r2SCAN gives TiV2B2 in Pmc21, #26 a unit cell volume of 103.9 Å³ and a number of atoms in the cell of 10.